Simulation summary

We ran r2SCAN+U on VBaF5 [#19] and found that its energy above hull is 0.0 meV/atom and its density is 4.68 g/cm³.